DFT results

With r²SCAN+rVV10 shifted to the HSE06 gap, we obtain for As1 Cs1 H1 Rb1 (Cm) a principal refractive index at 589 nm (axis nearly normal to the ab plane) of 2.36, a refractive index n at 7° from [100] (λ = 589 nm) of 2.48 and a refractive index at 589 nm for light polarized along b of 2.75.
With r²SCAN shifted to the HSE06 gap, we obtain for Ce1 O12 Rb2 U3 (R3̄m) an ordinary refractive index at 589 nm of 2.03 and a refractive index nc at 589 nm of 2.06.
With r²SCAN shifted to the HSE06 gap, we obtain for CmMnSbO (P4/nmm) an ordinary refractive index at 589 nm of 3.97 and a refractive index nc at 589 nm of 4.03.
Calculations on Cl10 O1 Re2 Tl3 (I4/mmm) with r²SCAN+rVV10 shifted to the HSE06 gap yield an ordinary refractive index at 589 nm of 2.22 and a refractive index nc at 589 nm of 2.90.
With r²SCAN+rVV10 shifted to the HSE06 gap, we obtain for C₁₂H₁₂N₂O₅SZn (P1̄) a refractive index (589 nm, nearly ⊥ bc plane) of 1.57, a refractive index n at 37° from [010] (λ = 589 nm) of 1.95 and a refractive index at 589 nm at 12° to the c axis of 2.12.
Calculations on C₃₀H₂₄CoN₄O₁₄ (P1̄) with r²SCAN+rVV10 shifted to the HSE06 gap yield a refractive index n at 25° from [100] (λ = 589 nm) of 1.56, a refractive index n at 33° from [010] (λ = 589 nm) of 1.84 and a refractive index at 589 nm at 41° to the c axis of 2.35.
Calculations on Li6 O7 Pb2 (P1̄) with r²SCAN shifted to the HSE06 gap yield a refractive index at 589 nm at 15° to the c axis of 1.97, a refractive index n at 24° from [100] (λ = 589 nm) of 2.04 and a refractive index n at 26° from [010] (λ = 589 nm) of 2.09.
Calculations on Co6 F11 O1 (Amm2) with r²SCAN+U shifted to the HSE06 gap yield a refractive index along the a axis at 589 nm of 1.68, a refractive index at 589 nm for light polarized along b of 1.60 and a refractive index nc at 589 nm of 1.96.
With r²SCAN+U shifted to the HSE06 gap, we obtain for Ba2FeScO5 (P21/m) a refractive index along the a axis at 589 nm of 2.03, a refractive index n at 5° from [010] (λ = 589 nm) of 2.03 and a principal refractive index at 589 nm (axis nearly normal to the ab plane) of 2.05.
With r²SCAN+rVV10 shifted to the HSE06 gap, we obtain for Ba3In2Sb4 (Pnnm) a refractive index along the a axis at 589 nm of 3.84, a refractive index at 589 nm for light polarized along b of 4.25 and a refractive index nc at 589 nm of 4.11.
With r²SCAN shifted to the HSE06 gap, we obtain for InTaF6 (R-3m) an ordinary refractive index at 589 nm of 1.68 and a refractive index nc at 589 nm of 1.71.
With r²SCAN shifted to the HSE06 gap, we obtain for La2PdO4 (Cmce) a refractive index along the a axis at 589 nm of 2.20, a refractive index at 589 nm for light polarized along b of 5.16 and a refractive index nc at 589 nm of 5.22.